- K2(H3PO4)(SeO4) [No. 7]: DFT (r2SCAN) field gradient Vzz (P) -4.63 ×10²¹ V/m², field gradient's asymmetry (P) 0.23, field gradient Vzz (Se) -3.02 ×10²¹ V/m², field gradient's asymmetry (Se) 0.44
- cesium rubidium uranium fluoride (CsRb2UF6) [No. 146]: r2SCAN+U field gradient Vzz (Cs) 4.58 ×10²¹ V/m², field gradient's asymmetry (Cs) 0.00, quadrupole coupling size (Cs) 0.380 MHz, highest NQR line (Cs) 0.081 MHz
- Rb2TlBi [P21/m]: r2SCAN+rVV10 field gradient Vzz (Tl) 68.0 ×10²¹ V/m², field gradient's asymmetry (Tl) 0.25, field gradient Vzz (Bi) 19.8 ×10²¹ V/m², field gradient's asymmetry (Bi) 0.48, quadrupole coupling size (Bi) 202 MHz, highest NQR line (Bi) 33.1 MHz
- lanthanum cobalt copper nitride (La2CoCuN) [No. 123]: DFT (r2SCAN) field gradient Vzz (N) 0.20 ×10²¹ V/m², field gradient's asymmetry (N) 0.09, quadrupole coupling size (N) 0.096 MHz, highest NQR line (N) 0.075 MHz
- Pb2(AsF6)(HF2)F2 [P-1]: r2SCAN+rVV10 field gradient Vzz (H) 0.87 ×10²¹ V/m², field gradient's asymmetry (H) 0.23, quadrupole coupling size (H) 0.060 MHz, highest NQR line (H) 0.049 MHz
- titanium molybdenum carbide (Ti2Mo2C3) [No. 12]: DFT (r2SCAN) field gradient Vzz (Ti) -4.17 ×10²¹ V/m², field gradient's asymmetry (Ti) 0.52, quadrupole coupling size (Ti) 24.9 MHz, highest NQR line (Ti) 5.18 MHz, field gradient Vzz (Mo) -2.09 ×10²¹ V/m², field gradient's asymmetry (Mo) 0.46
- silver zinc ruthenium fluoride (AgZnRuF6) [No. 163]: DFT (r2SCAN) field gradient Vzz (Ru) 18.0 ×10²¹ V/m², field gradient's asymmetry (Ru) 0.00, quadrupole coupling size (Ru) 200 MHz, highest NQR line (Ru) 60.0 MHz, field gradient Vzz (F) -9.95 ×10²¹ V/m², field gradient's asymmetry (F) 0.95
- calcium iridium germanide (CaIrGe2) [No. 63]: DFT (r2SCAN) field gradient Vzz (Ca) -3.07 ×10²¹ V/m², field gradient's asymmetry (Ca) 0.80, quadrupole coupling size (Ca) 3.03 MHz, highest NQR line (Ca) 0.605 MHz, field gradient Vzz (Ge) 9.57 ×10²¹ V/m², field gradient's asymmetry (Ge) 0.44
- InNbS2 [P-6m2]: DFT (r2SCAN) field gradient Vzz (In) 7.73 ×10²¹ V/m², field gradient's asymmetry (In) 0.00, quadrupole coupling size (In) 144 MHz, highest NQR line (In) 24.1 MHz, field gradient Vzz (Nb) -3.74 ×10²¹ V/m², field gradient's asymmetry (Nb) 0.00
- strontium platinum iridium oxide (SrPtIrO6) [No. 149]: DFT (r2SCAN) field gradient Vzz (Sr) -4.73 ×10²¹ V/m², field gradient's asymmetry (Sr) 0.00, quadrupole coupling size (Sr) 34.9 MHz, highest NQR line (Sr) 5.82 MHz, field gradient Vzz (O) -8.19 ×10²¹ V/m², field gradient's asymmetry (O) 0.92
- barium hafnium telluride (Ba2HfTe4) [No. 11]: r2SCAN+rVV10 field gradient Vzz (Hf) 8.90 ×10²¹ V/m², field gradient's asymmetry (Hf) 0.18, quadrupole coupling size (Hf) 725 MHz, highest NQR line (Hf) 155 MHz
- potassium tetrachloroiodate [No. 140]: r2SCAN+rVV10 field gradient Vzz (K) 0.63 ×10²¹ V/m², field gradient's asymmetry (K) 0.00, quadrupole coupling size (K) 0.921 MHz, highest NQR line (K) 0.460 MHz, field gradient Vzz (I) -183 ×10²¹ V/m², field gradient's asymmetry (I) 0.00
- LaMo2Ge2C [No. 123]: DFT (r2SCAN) field gradient Vzz (La) -12.1 ×10²¹ V/m², field gradient's asymmetry (La) 0.00, quadrupole coupling size (La) 60.4 MHz, highest NQR line (La) 12.9 MHz, field gradient Vzz (Mo) 15.7 ×10²¹ V/m², field gradient's asymmetry (Mo) 0.67
- niobium ruthenium silicide (NbRuSi) [No. 62]: DFT (r2SCAN) field gradient Vzz (Nb) 3.98 ×10²¹ V/m², field gradient's asymmetry (Nb) 0.77, quadrupole coupling size (Nb) 30.8 MHz, highest NQR line (Nb) 4.88 MHz, field gradient Vzz (Ru) 1.49 ×10²¹ V/m², field gradient's asymmetry (Ru) 0.03
- copper nickel selenide (Cu4NiSe4) [No. 121]: DFT (r2SCAN) field gradient Vzz (Ni) 0.53 ×10²¹ V/m², field gradient's asymmetry (Ni) 0.26, quadrupole coupling size (Ni) 2.06 MHz, highest NQR line (Ni) 1.04 MHz, field gradient Vzz (Se) 9.85 ×10²¹ V/m², field gradient's asymmetry (Se) 0.13
- sodium lead bromide (Na6PbBr8) [No. 225]: r2SCAN+rVV10 field gradient Vzz (Na) 0.082 ×10²¹ V/m², field gradient's asymmetry (Na) 0.78, quadrupole coupling size (Na) 0.206 MHz, highest NQR line (Na) 0.113 MHz, field gradient Vzz (Pb) 0.00 ×10²¹ V/m²